Calculated properties

crystal	space group	theory	result
PtSiS	P213, No. 198	r2SCAN	unit cell volume (Z = 4) 196.0 Å³
Fe3CoPdNi	Amm2, No. 38	MACE-MPA-0 (machine-learned potential)	unit cell volume 148.0 Å³; number of formula units Z 2; volume per atom 12.34 Å³